Calculated properties

According to r2SCAN, hexagonal MgLaCu<sub>2</sub> (space group P6<sub>3</sub>/mmc, No. 194) has a unit cell volume of 167.4 Å³, a number of atoms in the cell of 8 and a volume per atom of 20.92 Å³.

At the GFN1-xTB (tight binding) level, monoclinic Ge (space group C2/m, No. 12) shows a unit cell volume of 309.8 Å³, a number of atoms in the cell of 12 and a volume per atom of 25.81 Å³.

According to WC, omeiite (OsAs<sub>2</sub>) (space group Pnnm, No. 58) has a unit cell volume (6 atoms) of 101.5 Å³.

At the PBEsol level, orthorhombic FeCu<sub>3</sub>F<sub>7</sub> (space group Cmmm, No. 65) shows a unit cell volume (Z = 2) of 260.1 Å³ and a volume per atom of 11.82 Å³.

At the PBE+U level, hexagonal RbMnSe<sub>2</sub>O<sub>6</sub> (space group P6<sub>3</sub>mc, No. 186) shows a unit-cell volume (Z = 2) of 347.2 Å³ and a volume per atom of 17.36 Å³.

At the SG4 level, epsilon-Ti2N (space group P42/mnm) shows a unit cell volume of 72.30 Å³, a number of formula units Z of 2 and a volume per atom of 12.05 Å³.

At the PBEsol level, orthorhombic Ca<sub>2</sub>Pd<sub>2</sub>Cu (space group Fdd2, No. 43) shows a conventional cell volume of 804.6 Å³ and a number of atoms in the cell of 40.

At the PBE level, orthorhombic Sc<sub>5</sub>Cr<sub>2</sub>B<sub>2</sub>C<sub>5</sub> (space group Cmmm, No. 65) shows a volume of the unit cell of 342.7 Å³, a number of atoms in the cell of 28 and a volume per atom of 12.24 Å³.

At the PBEsol level, Li2CdI4 (space group Cmmm) shows a unit cell volume of 419.8 Å³ and a number of formula units Z of 2.

At the PBE level, MgCd3Zn2S6 (space group P3m1) shows a conventional cell volume of 281.4 Å³, a number of formula units Z of 1 and a volume per atom of 23.45 Å³.

At the HSE06 level, SnGe2O6 (space group P-31m) shows a cell volume of 90.54 Å³, a number of formula units Z of 1 and a volume per atom of 10.06 Å³.

According to PBE, cubic W (space group Im-3m, No. 229) has a conventional cell volume of 32.25 Å³ and a number of atoms in the cell of 2.